Computed values

At the r2SCAN level, rhombohedral YIr$_{3}$Si$_{7}$ in R-3c shows an Ir–Si nearest-neighbor distance of 2.44 Å and an Y–Ir nearest-neighbor distance of 3.07 Å.

According to r2SCAN+rVV10, triclinic C$_{11}$H$_{8}$N$_{2}$OPbS in P-1 has a H–C nearest-neighbor distance of 1.08 Å, a N–C nearest-neighbor distance of 1.18 Å, a C–O nearest-neighbor distance of 1.32 Å, a d$_{NN}$(C–C) of 1.37 Å, a C–S nearest-neighbor distance of 1.62 Å and a Pb–O nearest-neighbor distance of 2.30 Å.

According to r2SCAN+rVV10, nevskite (BiSe) has a Bi–Se nearest-neighbor distance of 2.86 Å and a d$_{NN}$(Bi–Bi) of 3.00 Å.

According to r2SCAN+U, monoclinic Sr$_{6}$FeIr$_{2}$O$_{12}$ in C2/m has an Ir–O nearest-neighbor distance of 1.94 Å, a Fe–O nearest-neighbor distance of 1.98 Å and a Sr–O nearest-neighbor distance of 2.43 Å.

According to r2SCAN+rVV10, BiUTe in P4/nmm has a d$_{NN}$(Bi–Bi) of 3.13 Å and a U–Te nearest-neighbor distance of 3.24 Å.

According to r2SCAN+rVV10, trigonal Rh$_{3}$SBr$_{7}$ in P3m1 has a Rh–S nearest-neighbor distance of 2.31 Å and a Rh–Br nearest-neighbor distance of 2.48 Å.

According to r2SCAN, orthorhombic YbZn$_{3}$O$_{4}$ in Cmmm has a Zn–O nearest-neighbor distance of 2.10 Å and an Yb–O nearest-neighbor distance of 2.29 Å.

According to r2SCAN, KSrOsO4 in I4mm has an Os–O nearest-neighbor distance of 1.93 Å, a Sr–O nearest-neighbor distance of 2.51 Å and a K–O nearest-neighbor distance of 2.56 Å.

At the r2SCAN level, monoclinic Tl$_{2}$Cr$_{3}$S$_{6}$ in C2/m shows a Cr–S nearest-neighbor distance of 2.39 Å and a Tl–S nearest-neighbor distance of 3.08 Å.

At the r2SCAN level, orthorhombic La$_{2}$YRu in Cmcm shows an Y–Ru nearest-neighbor distance of 2.81 Å and a La–Ru nearest-neighbor distance of 3.00 Å.

According to r2SCAN+U+rVV10, trigonal RbNaMnCl$_{6}$ in P312 has a Mn–Cl nearest-neighbor distance of 2.29 Å, a Na–Cl nearest-neighbor distance of 2.74 Å and a Rb–Cl nearest-neighbor distance of 3.23 Å.

At the r2SCAN level, tetragonal YMg$_{4}$Cu$_{2}$ in P4$_{2}$/mnm shows a Mg–Cu nearest-neighbor distance of 2.70 Å and an Y–Cu nearest-neighbor distance of 2.94 Å.

According to r2SCAN, tetragonal Ca$_{2}$Ni$_{4}$IrGe$_{3}$ in P-4m2 has a Ni–Ge nearest-neighbor distance of 2.35 Å, a Ni–Ir nearest-neighbor distance of 2.43 Å and a Ca–Ni nearest-neighbor distance of 3.05 Å.

According to r2SCAN, hexagonal HfAgZn in P-6m2 has an Ag–Zn nearest-neighbor distance of 2.63 Å and a d$_{NN}$(Hf–Hf) of 2.91 Å.

According to r2SCAN, rhombohedral CuAu$_{4}$ZnAl$_{2}$ in R-3m has an Au–Al nearest-neighbor distance of 2.67 Å, an Au–Zn nearest-neighbor distance of 2.71 Å and a Cu–Au nearest-neighbor distance of 2.72 Å.

At the r2SCAN level, tetragonal VAu$_{2}$Zn in P4/mmm shows an Au–Zn nearest-neighbor distance of 2.73 Å and a V–Au nearest-neighbor distance of 2.81 Å.

At the r2SCAN+rVV10 level, GdTa6Cl18 in R-3 shows a Ta–Cl nearest-neighbor distance of 2.44 Å and a Gd–Cl nearest-neighbor distance of 2.67 Å.

According to r2SCAN, monoclinic TlVO$_{2}$F$_{2}$ in P2$_{1}$/m has a V–O nearest-neighbor distance of 1.59 Å, a V–F nearest-neighbor distance of 1.86 Å and a Tl–F nearest-neighbor distance of 2.65 Å.

According to r2SCAN+U, monoclinic CaCoP$_{4}$O$_{12}$ in C2/c has a P–O nearest-neighbor distance of 1.47 Å, a Co–O nearest-neighbor distance of 2.06 Å and a Ca–O nearest-neighbor distance of 2.24 Å.

According to r2SCAN+rVV10, monoclinic AuSn$_{4}$P$_{2}$ in C2/m has a Sn–P nearest-neighbor distance of 2.58 Å and an Au–Sn nearest-neighbor distance of 2.67 Å.

According to r2SCAN, tetragonal SrCaOTe in P4/nmm has a Ca–O nearest-neighbor distance of 2.39 Å, a Sr–O nearest-neighbor distance of 2.42 Å and a Sr–Te nearest-neighbor distance of 3.26 Å.

According to r2SCAN, orthorhombic ZnPbP$_{14}$ in Pnma has a d$_{NN}$(P–P) of 2.19 Å, a Zn–P nearest-neighbor distance of 2.41 Å and a Pb–P nearest-neighbor distance of 2.79 Å.

According to r2SCAN, orthorhombic Co$_{2}$NiIr$_{3}$ in Cmmm has a Ni–Ir nearest-neighbor distance of 2.57 Å and a Co–Ir nearest-neighbor distance of 2.58 Å.